Computed values

Li4(O2)3 [Cc] / r²SCAN / net magnetic moment: 0.10 μB/atom
jarosite (Fe3H6KO14S2) / r²SCAN+U / net magnetic moment: 0.19 μB/atom
Rh2FeSn [Fm-3m] / r²SCAN / net magnetic moment: 0.00 μB/atom; vs expt.: Rh2FeSn (phase not stated): saturation moment per atom 0.925 μB (4 K, in 66 kOe)
tetragonal CeF5Li [I4_1/a, tetragonal] / r²SCAN+rVV10 / net magnetic moment: 0.00 μB/atom
tetragonal MnNiZn6 [P4/mmm, tetragonal] / r²SCAN / net magnetic moment: 0.00 μB/atom
tetragonal InNi9Sn2 [P4/mmm, tetragonal] / r²SCAN / net magnetic moment: 0.10 μB/atom
cubic Co23Zr6 [Fm-3m, cubic] / r²SCAN / net magnetic moment: 1.15 μB/atom
monoclinic Fe5Pd7Se8 [Pm, monoclinic] / r²SCAN / net magnetic moment: 0.00 μB/atom
cubic B2GaInSc6 [Fm-3m, cubic] / r²SCAN / net magnetic moment: 0.00 μB/atom
orthorhombic BaCa6Mg6 [Immm, orthorhombic] / r²SCAN / net magnetic moment: 0.00 μB/atom
tetragonal GaO7Ra3Sb [I4mm, tetragonal] / r²SCAN / net magnetic moment: 0.00 μB/atom
ScTi2N2 [Immm] / r²SCAN / net magnetic moment: 0.00 μB/atom
TTB-type CeK2Nb5O15 / r²SCAN+U / net magnetic moment: 0.04 μB/atom
tetragonal Fe3Rh2 [P4/mmm, tetragonal] / HSE / net magnetic moment: 2.43 μB/atom; vs expt.: Fe0.6Rh0.4 (alloy): saturation moment per atom 2.26 μB (0 K)
CrSb2Se4 [C2/m] / r²SCAN+rVV10 / net magnetic moment: 0.57 μB/atom
cubic F32Ge7Si [I-43m, cubic] / optB86b-vdW / net magnetic moment: 0.00 μB/atom
cubic CaLi2Si [Fm-3m, cubic] / r²SCAN / net magnetic moment: 0.00 μB/atom
tetragonal Al2CuMn [P4/mmm, tetragonal] / r²SCAN / net magnetic moment: 0.00 μB/atom
cubic CaCu3Ge4O12 [Im-3, cubic] / r²SCAN / net magnetic moment: 0.15 μB/atom
BiMo2O7 [P21/m] / r²SCAN+rVV10 / net magnetic moment: 0.00 μB/atom
triclinic C28H46Mn [P-1, triclinic] / r²SCAN+rVV10 / net magnetic moment: 0.01 μB/atom
MgMn3O4 [P-43m] / r²SCAN / net magnetic moment: 0.00 μB/atom
Fr2NpO4 [I4/mmm] / r²SCAN / net magnetic moment: 0.00 μB/atom
tetragonal Mo2Si [I4/mcm, tetragonal] / r²SCAN / net magnetic moment: 0.00 μB/atom
tetragonal Ag16B8In7S32Sb [I-4, tetragonal] / HSE / net magnetic moment: 0.00 μB/atom
rhombohedral Al3CuTi2 [R-3m, rhombohedral] / LDA / net magnetic moment: 0.00 μB/atom
Pd6AuZn [C2/m] / r²SCAN / net magnetic moment: 0.00 μB/atom
trigonal FeMnN2 [P-3m1, trigonal] / r²SCAN / net magnetic moment: 0.24 μB/atom
TaRuNi4 [F-43m] / HISS / net magnetic moment: 0.69 μB/atom
orthorhombic AuIr5Y6 [Cmmm, orthorhombic] / r²SCAN / net magnetic moment: 0.07 μB/atom
GaSiO3 [P-31m] / r²SCAN / net magnetic moment: 0.00 μB/atom
orthorhombic BHSe [Pnnm, orthorhombic] / HSE06+D3 / net magnetic moment: 0.00 μB/atom